First-principles data

Within r2SCAN+rVV10, amorphous lanthanum aluminum zirconium oxynitride (La0.51Al0.34Zr0.15O1.225N0.233) (remark: a learned potential made the glass) is found to have a harmonic specific heat at 500 K of 0.472 J g⁻¹ K⁻¹ and a harmonic specific heat at 600 K of 0.487 J g⁻¹ K⁻¹. Experimentally, K2EuGeSe5 (P21/c) has a band gap of 1.84 eV (monoclinic). K2EuGeSe5 (P2_1/c) was studied in r2SCAN+rVV10, where its computed Eg^dir equals 0.28 eV. Within r2SCAN+rVV10, P-3m1 Sc2C(0001) on Fm-3m CaS(100) (remark: this method failed a lab check: work of separation) is found to have a work of separation of 0.856 J/m2. La2PdAs2 (P6_3/mmc) was studied in r2SCAN, where its heat of formation equals -1.59 eV/atom.